LDA run on Sr₃Rh₄Zn₂, (001)-oriented slab, film thickness ~8 Å, plane indexed on the ordered lattice finished: work function φ = 3.1 eV
HSE06 with r²SCAN's spin-orbit shift run on 2D heterostructure InSe/GaS finished: calculated band gap Eg of GaS = 3.30 eV, calculated band gap Eg of InSe = 2.39 eV